Calculated properties

[r2SCAN+U] Ag2MgFeF7 weberite: shear elastic modulus = 28.2 GPa, Young's modulus of elasticity = 75.6 GPa, Poisson's ratio ν = 0.34, volumetric mass density = 4.92 g/cm3, hydrostatic bulk modulus = 78.1 GPa, universal elastic anisotropy index = 0.19
[r2SCAN] tetragonal CrRh2Pt (space group P4/mmm): shear elastic modulus = 137 GPa, Young's modulus of elasticity = 343 GPa, Poisson's ratio ν = 0.25, volumetric mass density = 13.4 g/cm3, hydrostatic bulk modulus = 233 GPa, universal elastic anisotropy index = 0.34